According to r2SCAN, with a whole hole, Ca2 Ge3 O8 (C2/m, No. 12) (element: O, hole: whole) has an O K-edge energy at the first inflection point (full core hole) of 533.0 eV, a full-core-hole first-peak position in O 1s XAS of 533.6 eV, a X-ray absorption cross section at the first maximum of the oxygen K edge in the full-core-hole approximation of 1.212 Mb and an energy of the strongest O K-edge peak (full core hole) of 533.6 eV.